Simulation summary

trigonal CuLaTeSe in P3m1, No. 156; r2SCAN, of the electrons alone; refr. index: 3.015; birefringence magnitude: 0.137
Ba3Zn2Cd in P-3m1; DFT (LDA); bulk elastic modulus: 29 GPa
monoclinic Ni2PI in Cm, No. 8; DFT-PBE; formation energy per atom: -0.21 eV/atom
orthorhombic NiLa2O4 in Cmce, No. 64, double counting: following, kelvin: 600; PBEsol+DMFT at 600 K; percentage of magnetic-ion-derived states at the poorer edge of the DMFT gap E_g, reported as 0 if E_g is zero or set by a wide band: 0.0 %
tetragonal Be5Ni2Co3 in P4/mmm, No. 123, spin-restricted; DFT-r2SCAN; bulk elastic modulus: 208 GPa
orthorhombic SnCdBaAs2 in Cmc2_1, No. 36; r2SCAN+rVV10; net magnetization: 0.00 Bohr magnetons per atom
rhombohedral Lu2O3 (lutetium sesquioxide) in R-3c, No. 167, temperature: 300; DFT-r2SCAN; τ_4ph⁻¹/τ_tot⁻¹ for heat-carrying modes (r2SCAN-BTE, T = 300 K): 4 %; cutoff MFP giving half of the total lattice thermal conductivity at 300 K by the BTE with the r2SCAN meta-GGA: 139.4 nm
zinc-blende beryllium telluride, -1.6% equibiaxial strain in (001); LAK; ΔE vs. the undeformed cell: 4.327 meV per atom; mean biaxial stress (tension positive): -1.897 GPa
orthorhombic Fe4Sr4O11 in Cmmm, No. 65, element: F; r2SCAN+U; mean binding energy of fluorine in the interstices: 2.80 eV/atom; volumetric swelling on fluorine uptake: 0.7 %; energy above competing phases after full F insertion: 23 meV per atom; magnitude of ΔV per incorporated F atom: 1.6 Å^3; avg. E_bind of F inserted into the host: 2.80 eV
tetragonal CdBaO2 in P4/mmm, No. 123; DFT-PBEsol; calculated bandgap: 0.00 eV
rhombohedral InRbBr3 in R-3, No. 148; r2SCAN+rVV10; mean atomic volume: 35.6 Å³/atom
orthorhombic AlGa2P3 in Cmc2_1, No. 36; DFT-r2SCAN; mean atomic volume: 20.4 Å³/atom